{"formula": "NbVNi", "sg": "#63", "xc": "DFT (PBE)", "density [g/cm³]": 7.95, "energy above competing phases [meV/atom]": 27, "cohesive energy [eV/atom]": 5.87, "states at Fermi level [per eV per atom]": 1.68}